Formula  Symmetry  Method  Calculated energy gap [eV]
YInSe3  R3m  HSE06+D3(BJ)  1.53